Computed values

## Rh-Cu-Ti compound RhCuTi₂ in P4/mmm, No. 123
DFT-PBEsol results
remark: without LO-TO splitting
highest-frequency Γ mode without LO–TO splitting: 281 cm⁻¹